DFT results

We ran hybrid DFT (HSE06) on a Bi vacancy defect (Vac_Bi) in Bi2O2(SeO4) in Ccce (remark: further charges may be stable) and found that its transition level below conduction band (+2/+1) is 2.83 eV, its transition level above valence band (+1/-3) is 1.24 eV and its transition level below conduction band (+1/-3) is 2.29 eV.

We ran PET-MAD-S 1.6 (machine-learned potential) on Cs2Al2BiAsH2 in P3m1 (1 + 1 superlattice) and found that its shear modulus (Hill average) is 16.52 GPa, its Young's modulus (Hill average) is 41.76 GPa, its elastic constant C11 is 62.58 GPa, its elastic constant C12 is 21.71 GPa, its elastic constant C13 is 17.60 GPa and its elastic constant C33 is 36.51 GPa.

When RhCu2Ga in P4/mmm is calculated with DFT (r2SCAN), the lattice constant a is 3.598 Å, the lattice constant c is 3.910 Å, the density is 9.836 g/cm³ and the mean distance to the nearest neighbour is 2.544 Å.

We ran r2SCAN+U+rVV10 on CdCl2-type nickel dioxide and found that its bulk over shear modulus is 1.64, its longitudinal sound speed is 5.50 km/s, its transverse sound speed is 3.19 km/s, its mean sound speed is 3.54 km/s, its Debye temperature is 494 K and its minimum lattice thermal conductivity is 1.5 W/(m K).

We ran DFT-PBEsol on Rb2SeI4 in I4/mmm and found that its elastic Debye temperature is 105.7 K.

When Mg2NiO3 in P-3m1 is calculated with hybrid DFT (HSE06), the largest spin moment on one atom is 1.694 μB.

When Y2AgAuSe4 in P-6m2 is calculated with r2SCAN and r2SCAN+rVV10 (remark: has imaginary modes), the static permittivity is 9.6.

When Hf2N2S in P-3m1 is calculated with GW (G₀W₀@r2SCAN), the calculated least direct gap is 3.03 eV, the quasiparticle weight at valence top is 0.78, the quasiparticle weight at conduction bottom is 0.81, the calculated band gap with spin-orbit coupling is 1.90 eV and the calculated least direct gap with spin-orbit coupling is 3.03 eV.

When Y2Ni3PdSi4 in P-4m2 is calculated with DFT (r2SCAN), the volume is 15.2 Å³/atom.

We ran DFT (r2SCAN) on Fe6NiRh in Cmmm and found that its net moment is 2.38 μB/atom.

We ran DFT (r2SCAN) on PdIrTeO6 in P-31c and found that its calculated band gap is 0.00 eV.

When NaCuHgSnSe4 in I-4 is calculated with r2SCAN+D3(BJ), the calculated smallest direct gap is 0.255 eV.